Crystal  Space group  Case  Theory  Surface EA [eV]  experiment
C26H28CdN4O8  P-1  (10-1) surface, ending in H (out of HO) over H (out of CH3), C, CH, C (out of CH), H (out of CH), C, CH2 (out of CH3), O, H, CH, O (out of HO) and CH4N, from the bulk band edges  r2SCAN+rVV10  2.58  -
Ge4SSe2Te  Pm  sheet, 1 layer  r2SCAN+rVV10  3.29  -
orthorhombic-I zirconia (121) surface  -  O-terminated, with 4 O beneath, from the bulk band edges  r2SCAN meta-GGA  3.11  ZrO2 (phase not stated): surface electron affinity = 2.07 eV
SnIrS  P21/c  (100) surface, ending in S over Ir, from the bulk band edges  r2SCAN meta-GGA  4.64  -
witherite (BaCO3)  Pnma  (001) surface, ending in Ba over O, from the bulk band edges  r2SCAN meta-GGA  -0.38  -
PbTi2O5  Pmmn  (011) surface, ending in O over Pb, from the bulk band edges  HSE06 hybrid DFT  2.62  -
hexagonal antiperovskite Ba3NSb (11-20) surface  -  Ba-terminated, with BaSbN beneath, from the bulk band edges  HSE06 hybrid DFT  0.74  -
MgCuP  Pnma  (100) surface, ending in Mg over Cu, from the bulk band edges  r2SCAN meta-GGA  2.46  -